Simulation summary

At the r²SCAN level, Mg2C3 in C2/m (at 300 K) shows a median free path of the heat carriers of 21 nm, a κ-weighted median phonon speed of 5.0 km s⁻¹ and a median lifetime of heat-carrying phonons of 3.6 ps.